DFT results

crystal  symmetry  case  method  remark  result
strontium tin sulfide SrSnS2  P21/c  -  HSE06 + spin-orbit coupling  -  intrinsic carrier conc. (T = 900 K) 6.9e+14 cm⁻³
Rb2LaZn3F12  R-3m  -  r²SCAN  -  formation enthalpy -2.97 eV/atom
Ba3Fe2TeO9  P63mc  -  r2SCAN+U  -  splitting between the top valence band and the next same-spin band 0.00 eV
lanthanum gold aluminum silicide La2AuAl6Si4  R-3m  -  r²SCAN  metallic, and in good metals electrons carry most of the heat  B/G ratio 1.73; longitudinal wave velocity 5.76 km/s; speed of sound (transverse waves) 3.29 km/s; mean sound speed 3.66 km/s; Debye temperature TD 395 K; minimum lattice thermal conductivity κ_min 0.90 W/m-K
lanthanum platinum silicide La3PtSi3  Imm2  -  r2SCAN+rVV10  -  formation enthalpy -0.93 eV/atom
C18H30N4S2  P-1  -  r2SCAN + spin-orbit coupling  -  band gap Eg including spin-orbit coupling (r2SCAN) 3.96 eV
copper aluminum chromium oxide Cu2AlCrO4  P-3m1  -  r2SCAN+U  -  Cu 3d orbital occupancy per atom 9.6; barycentre of the filled part of the Cu 3d band referenced to the valence band edge Ev -1.68 eV; Al 3p orbital occupancy per atom 0.7; barycentre of the filled part of the Al 3p band referenced to the valence band edge Ev -5.88 eV; Cr 3d orbital occupancy per atom 4.1; barycentre of the filled part of the Cr 3d band referenced to the valence band edge Ev -3.07 eV
lanthanum ruthenium silicide La3RuSi3  C2/m  -  r²SCAN  -  DOS(EF) 0.42 per eV per atom
cobalt sulfide CoS2  Pa-3  -  HSEsol  -  shear modulus (isotropic average) 86.2 GPa; isotropic modulus of elasticity E 203 GPa; Poisson coefficient ν in the isotropic approximation 0.175
film of cubic LaPb3(100) on tetragonal BaWO4(001)  -  -  r2SCAN+rVV10  this method failed a lab check: work of separation  work of separation 0.62 J m⁻²
La2Co2GeSi  P4mm  -  PBEsol+DMFT  -  calculated energy band gap 0.00 eV
barium strontium gallium silicide BaSrGa2Si2  P-3m1  -  r²SCAN  -  V/N 25.3 Å³ per atom
CsTiO6I  P312  under biaxial strain of -2% in the (0001) plane  r²SCAN  -  static εr 9.3
cesium potassium manganese bromide Cs4KMn3Br12  Im-3m  -  HSE06  -  magnitude of the largest Mn magnetic moment within atomic spheres 4.35 Bohr magnetons
Nd5As2O10Cl  C2/m  -  r²SCAN  -  average net Bader charge per Nd atom 2.22 e; average net Bader charge per As atom 1.72 e; average net Bader charge per O atom -1.37 e; average net Bader charge per Cl atom -0.82 e
d-type KCuF3  -  -  r²SCAN  -  incompressibility 63 GPa
Y4CoSi2  Cm  -  r²SCAN  -  calculated energy band gap 0.00 eV
gadolinium iridium telluride Gd4IrTe3  I-43m  (310) slab  r2SCAN+rVV10  -  surface energy σ 0.90 J m⁻²
Ba4Sb6O19  I23  oxygen vacancy defect, 2a site (0, 0, 0), most favorable growth conditions for the defect  r2SCAN with HSE06 band edges  further charges may be stable  E_form (EF at midgap) -0.37 eV
intermetallic NbAuGa  P21/m  -  r²SCAN  -  elastic stiffness constant C46 1.0 GPa
P-6m2 GaSe(0001) on P4/nmm SnO(001)  -  -  r2SCAN+rVV10  -  work of separation 0.197 J m⁻²; shortest interatomic distance across the interface 3.90 Å; interface dipole (ID) -0.0207 eV
Sb4AsTe7  P-3m1  -  r2SCAN+rVV10  elastically unstable  ρ 6.40 g/cm^3
barium aluminum tin germanide Ba3Al2SnGe  Imm2  -  r²SCAN  -  absorptive part of the interband relative permittivity at 3 eV 12; absorptive part of the interband relative permittivity at 5 eV 5.3
barium magnesium tin antimonide BaMgSnSb2  Cmc21  -  r2SCAN+rVV10  without LO-TO splitting  highest-frequency Γ mode without LO–TO splitting 247 cm-1
Li2HPS4  P1  ε_[100] = -3%, uniaxial  HSE06  doubtful: two programs disagree under PBEsol  lattice constant a 5.224 Å; lattice parameter b 5.540 Å; minimum first-shell distance around H 1.350 Å; first-shell H bond distance (max.) 1.350 Å
NaCeSeS  R3m  -  r2SCAN+rVV10  -  distance to the convex hull 4 meV per atom; crystal binding energy relative to isolated atoms 4.82 eV/atom; ρ 4.39 g/cm^3
intermetallic Sr3LaPt8  R3m  -  r²SCAN  -  absorptive part of the interband relative permittivity at 3 eV 12; absorptive part of the interband relative permittivity at 5 eV 6.9
τ-Mo2Co21B6  -  -  r²SCAN  -  PDOS(EF) of molybdenum 4d orbitals per eV per atom of Mo 0.51; PDOS(EF) of cobalt 3d orbitals per eV per atom of Co 0.87; PDOS(EF) of boron 2p orbitals per eV per atom of B 0.14
cesium barium plutonium oxide CsBa2PuO5  Immm  -  r²SCAN  -  effective density of states in the valence band at 300 K 9.7e+19 cm⁻³; splitting between the top valence band and the next same-spin band 0.11 eV; separation of the valence-band edges of the two spin channels 1.12 eV
spinel CoRh2O4  -  for T = 600 K  r2SCAN+U  -  κ_lat 27 W/m-K; isotopically pure lattice thermal conductivity 27 W/m-K; κ_lat (grain size 100 nm) 15 W/m-K; lattice thermal diffusivity (D_lat) 7.7 mm²/s; volumetric specific heat at constant volume 3.45 MJ/(m³ K); heat-capacity-weighted mean anharmonic linewidth relative to frequency (%) 0.78
Ba2CuO2F2  I4/mmm  -  HSE06  -  DOS within ~0.2 eV of EF 0.079 states/eV per atom
Mo(110)–rock salt-structured NaF(001) interface  -  -  r2SCAN+rVV10  -  interfacial distance 2.47 Å